DFT results

Compound	Symmetry	Method	Result
rhombohedral CuAg<sub>4</sub>S<sub>2</sub>	R-3m, no. 166	PET-OMat-S (machine-learned potential)	volume of the conventional unit cell (hexagonal axes) 393.7 Å³; number of formula units Z 3
trigonal Sn<sub>2</sub>HfBa<sub>3</sub>O<sub>9</sub>	P-3m1, no. 164	LDA+U	unit cell volume (Z = 1) 206.0 Å³